Computed values

Q: What does GGA-PBE give for rhombohedral TaNbCN [No. 160]?
A: The volume of the unit cell (hexagonal axes, Z = 3) is 133.5 Å³.

Task: estimate the HSE06 result for monoclinic KAlSeS [No. 5].
Answer: volume of the unit cell 470.0 Å³, number of atoms in the cell 16 and volume per atom 29.38 Å³